With PBEsol, we obtain for Ba2TbSbO6 [Fm-3m] (remark: other calculations of this phase find no net moment) a total spin moment of 6.0 μB/formula unit. With r2SCAN, we obtain for Cu3AuSc4O12 [Pm] a total spin moment of 0.00 μB/formula unit.